Calculated properties

rhombohedral LaAlO3 (space group R-3c), temperature: 300, grain: 20 / Boltzmann equation in PET-MAD, on a structure that the potential relaxed and DFT didn't / mean lattice thermal conductivity in grains of 20 nm at 300 K by the Boltzmann equation in a learned potential 7.54 W/(m K)